Computed values

Formula & Space group & Theory & Remark & Volume of the conventional unit cell [Å³] & Number of formula units Z \\
\hline
HfZr3Au4Al4 & Imm2 & GGA-PBEsol & doubtful: it relaxed to a cell whose proportions differ from the given one's by over 8% & 432.3 & 2 \\